DFT results

Crystal; Symmetry; Case; Method; Remark; Result
tetragonal Ba2YCu3O6; P4/mmm; Ba and Y on each other's sites, charge: 0; DFT (r2SCAN); -; energy to exchange two nearby atoms 2.19 eV
CuSI; C2/m; -; r2SCAN+rVV10; -; "exfoliation energy 15.0 meV/Å²; exfoliation energy 41 meV/atom; layer states at Fermi level 0.38 per eV per atom; layer work function 5.58 eV; layer thickness between outermost nuclei 6.09 Å"
antiperovskite Yb3SnO; Pm-3m; (110) facet, top layer a half layer of Yb, then YbSnO; DFT (r2SCAN); -; surface energy 1.16 J/m2
C26H22Ag2F14O4S2; P-1; -; r2SCAN+rVV10 shifted to the HSE06 gap; -; "onset of direct absorption at 1 per μm 4.34 eV; calculated onset above band gap 0.04 eV; onset of direct absorption at 10 per μm 4.63 eV; direct absorption at 589 nm 0.00 per μm; efficiency of an ideal solar cell 0.5 μm thick by direct absorption 0.0 %"
Sr2BiSbSe5; Cmc2_1; -; r2SCAN+rVV10; -; "field gradient Vzz (Bi) -10.6 ×10²¹ V/m²; field gradient's asymmetry (Bi) 0.01; quadrupole coupling size (Bi) 108 MHz; highest NQR line (Bi) 18.0 MHz; field gradient Vzz (Sb) -7.59 ×10²¹ V/m²; field gradient's asymmetry (Sb) 0.14"
Dy3CuSnS7; P6_3; -; DFT (r2SCAN); without LO-TO splitting; top optical phonon 390 cm-1
RuO4; C2/c; at 3 GPa; MACE-MPA-0+D3(BJ) (machine-learned potential); -; lowest optical phonon at the zone centre (negative if imaginary) 68.24 cm⁻¹
omeiite (OsAs2); Pnnm; -; r2SCAN+D4; -; energy of formation -0.31 eV/atom